DFT results

- BaSr2CaPt (P4/mmm): r²SCAN shortest Ca–Pt bond length 2.90 angstrom, shortest Sr–Pt bond length 3.04 angstrom, shortest Ba–Sr bond length 4.20 angstrom
- monoclinic C<sub>6</sub>H<sub>14</sub>N<sub>2</sub> (P2<sub>1</sub>/c): r²SCAN+rVV10 shortest C–H bond length 1.09 angstrom, shortest C–N bond length 1.45 angstrom
- monoclinic CuPdF<sub>4</sub> (P2<sub>1</sub>/c): r²SCAN+rVV10 shortest Cu–F bond length 1.87 angstrom, shortest Pd–F bond length 1.97 angstrom
- monoclinic La<sub>2</sub>NiSn<sub>3</sub> (Cm): r²SCAN shortest Ni–Sn bond length 2.54 angstrom, shortest La–Sn bond length 3.22 angstrom
- tetragonal CrMn<sub>2</sub>NiN (P-4m2): r²SCAN shortest Mn–N bond length 1.94 angstrom, shortest Cr–N bond length 1.95 angstrom, shortest Mn–Ni bond length 2.64 angstrom
- tetragonal ordered Mg<sub>0.2</sub>Cd<sub>0.8</sub>S (I-4): r²SCAN+rVV10 shortest Mg–S bond length 2.44 angstrom, shortest Cd–S bond length 2.53 angstrom
- trigonal Gd<sub>2</sub>TeS<sub>2</sub> (P-3m1): r²SCAN+rVV10 shortest Gd–S bond length 2.71 angstrom, shortest Gd–Te bond length 3.31 angstrom
- NaCl-type scandium(II) oxide: r²SCAN shortest Sc–O bond length 2.22 angstrom
- orthorhombic La<sub>2</sub>TaNbN<sub>5</sub> (Cmc2<sub>1</sub>): r²SCAN shortest Nb–N bond length 1.91 angstrom, shortest Ta–N bond length 1.95 angstrom, shortest La–N bond length 2.39 angstrom
- monoclinic Cs<sub>6</sub>AlSb<sub>3</sub> (P2<sub>1</sub>/m): r²SCAN+rVV10 shortest Al–Sb bond length 2.62 angstrom, first-neighbor distance r(Cs–Cs) 3.77 angstrom, shortest Cs–Sb bond length 3.79 angstrom
- Ca3Ce2HfP6 (C2/m): r²SCAN shortest Hf–P bond length 2.69 angstrom, shortest Ce–P bond length 2.82 angstrom, shortest Ca–P bond length 2.91 angstrom
- hexagonal BaNi<sub>3</sub>Ag<sub>2</sub> (P6/mmm): r²SCAN shortest Ni–Ag bond length 2.62 angstrom, shortest Ba–Ag bond length 3.12 angstrom